Crystal & Space group & Case & Functional & Remark & Result \\
\hline
CaAlGa3 & I-4m2 & - & r2SCAN & - & cell volume per atom 19.8 Å^3/atom \\
spinel CdIn2O4 & Fd-3m & (111)-plane biaxial strain: -1.2% & PBEsol & - & strain energy Es 2.927 meV/atom; average of the two in-plane principal stresses (tension taken as positive) -2.844 GPa \\
Ti2Zn5Ge & Pbam & interstitial H & r2SCAN & in a cell of 32 atoms & binding energy for single-H insertion -0.34 eV; ΔV_rel(H_i) 1.8 Å3 \\
geikielite (MgTiO3) & R-3 & Mg self-interstitial (Mg_i) & r2SCAN with HSE06 band edges & further charges may be stable & emission FWHM at 300 K for hole capture in charge state 0 0.48 eV \\
KTl2BiI6 & R3 & - & r2SCAN+rVV10 & - & dNN(Bi–I) 3.08 Å; dNN(K–I) 3.38 Å; dNN(Tl–I) 3.46 Å \\
Sr2CoGaO5 & Cmc2_1 & - & r2SCAN+U & - & formation energy per atom -2.33 eV per atom \\
Sc2TeSe2 & Immm & Te on Se's site, in the growth that favours it most & r2SCAN+rVV10 with HSE06 band edges & - & defect formation energy at mid-gap 0.14 eV \\
Mo2Ru7Co3 & Pm & - & r2SCAN & - & magnetic moment 0.26 μB per atom \\
HfPtSn2S8 & C2/m & - & MACE-MPA-0 (machine-learned potential) & - & compression modulus 41 GPa \\
PaPuCl5 & P2_1/m & - & r2SCAN+rVV10 & - & E_above_hull 46 meV/atom; atomisation energy per atom 4.70 eV per atom; density ρ 5.97 g/cc; E_form (SOC) -2.208 eV per atom \\
Y3Zr7Ir4 & C2/m & - & r2SCAN & - & dNN(Zr–Ir) 2.68 Å; dNN(Y–Ir) 3.08 Å \\
Sr3HoRhO6 & R-3c & - & r2SCAN & - & electron Fröhlich parameter αe 5.62; average LO phonon energy 52 meV \\
Zr3Pd2In3 & P-62m & - & r2SCAN & - & average QTAIM atomic volume of Zr 15.4 Å3; average QTAIM atomic volume of Pd 22.4 Å3; average QTAIM atomic volume of In 24.3 Å3 \\
CaAuSb & P63mc & +1.2% uniaxial strain along [1-100] & PET-OMat-S (machine-learned potential) & - & strain energy Es 0.783 meV/atom; tension-positive uniaxial stress 0.825 GPa \\
In2Al5As4Bi3 & R3m & under uniaxial strain of +0.8% in the [1-100] direction & r2SCAN & - & strain energy Es 0.432 meV/atom; tension-positive uniaxial stress 0.610 GPa \\
InAl3As4 & P-43m & - & r2SCAN & - & magnetic moment 0.00 μB per atom \\
C15H14ClN3O5 & P-1 & - & r2SCAN+rVV10 & - & calculated band-gap energy 1.99 eV \\
Mg4Se3Te & Cm & +0.5% uniaxial strain along [010] & r2SCAN & without LO-TO splitting & highest-frequency Γ mode without LO–TO splitting 308 cm⁻¹ \\
amorphous Si58Y37Al5 oxynitride with 15% N & - & - & r2SCAN+rVV10 & a learned potential made the glass & k_min(300 K) in the Cahill-Pohl model 1.1 W/m·K; κ_min (Cahill-Pohl, high-T limit) 1.3 W/m·K; longitudinal speed of sound 6.15 km s⁻¹; shear-wave velocity VS 3.29 km s⁻¹ \\
BaSrAg2S2F2 & P4mm & - & r2SCAN & - & maximum longitudinal piezoelectric stress coefficient 0.27 C m⁻²; piezoelectric coefficient d33 maximized over crystal orientation 3.5 pC/N; maximum shear piezoelectric charge constant 8.1 pC/N; magnitude of dh 1.7 pC/N; highest longitudinal piezoelectric coefficient g 22.1 mV m/N; maximum thickness-mode electromechanical coupling coefficient k_t² 0.5 % \\
CuZn(110) deposited on Sr-terminated SrSnO3(010) & - & - & r2SCAN+rVV10 & this method failed a lab check: a work of adhesion's change between two substrates & work of separation 0.77 J m⁻²; work of adhesion (limited to the metal's work of cohesion) 0.77 J m⁻²; equilibrium wetting angle θeq 122 deg \\
junction between ZnSe0.5Te0.5 and CdS0.9375Te0.0625 (substrate: InP(001)) & - & - & HSE06+SOC & - & conduction band step from ZnSe0.5Te0.5 to CdS0.9375Te0.0625 -0.942 eV; valence band step from CdS0.9375Te0.0625 to ZnSe0.5Te0.5 0.794 eV; calculated energy gap of ZnSe0.5Te0.5 1.938 eV; calculated energy gap of CdS0.9375Te0.0625 1.790 eV \\
(01-1) NaEu(C2O4)(SO3)·3H2O surface & P-1 & terminated by a half layer of H over H & r2SCAN+rVV10 & - & outward relaxation of surface H atoms relative to the slab center 0.03 Å \\
Y4Mg3 & P6/mmm & - & r2SCAN & - & average QTAIM atomic volume of Y 28.7 Å3; average QTAIM atomic volume of Mg 29.2 Å3 \\
Er3Ru2Ge3 & Cmcm & - & r2SCAN & metallic, and in good metals electrons carry most of the heat & Pugh's ratio B/G 1.81; longitudinal sound velocity 4.52 km s⁻¹; transverse sound velocity 2.55 km s⁻¹; mean sound velocity vm 2.83 km s⁻¹; ΘD 314 K; minimum lattice thermal conductivity κ_min 0.74 W/m·K \\
Na2HPO3 & P2_1/c & p-type conduction & HSE06+SOC & The holes are so heavy that they may hop rather than move in bands, which the calculation assumes & thermopower at 300 K for a doping level of 1e+18 cm⁻³ 728 μV/K; thermopower at 300 K for a doping level of 1e+19 cm⁻³ 530 μV/K; thermopower at 300 K for a doping level of 1e+20 cm⁻³ 335 μV/K; thermopower at 300 K for a doping level of 1e+21 cm⁻³ 158 μV/K \\
tetragonal Cu2HgSiTe4(110)/rhombohedral Sb2TeSe2(0001) heterostructure & - & - & r2SCAN+rVV10 with HSE06 band edges & - & valence band step from Sb2TeSe2 to Cu2HgSiTe4 0.33 eV \\
Y2Zr2O7 & P1 & - & r2SCAN & - & density ρ 5.45 g/cc; E_compound − E_competing phases 31 meV/atom; atomisation energy per atom 7.39 eV per atom \\
YAuGa & C2/m & - & r2SCAN & - & ωp 4.24 eV; r.m.s. Fermi speed 6.55 ×10⁵ m/s; ρλ 19.0 ×10⁻¹⁶ Ω m²; minimum plasma energy ħω_p 3.74 eV; largest principal value of ωp 4.58 eV; best-axis ρλ 16.9 ×10⁻¹⁶ Ω m² \\
BiInWO6 & P-31c & - & r2SCAN & - & energy spacing of the two uppermost valence bands 1.11 eV \\
VSbO2Cl & P21/m & - & r2SCAN+U & - & E_above_hull 190 meV/atom; density ρ 5.01 g/cc; E_form (SOC) -1.596 eV per atom \\
In3AlO6 & R3 & - & r2SCAN & - & lowest zone-center optical phonon frequency (negative if imaginary) 138.3 cm⁻¹ \\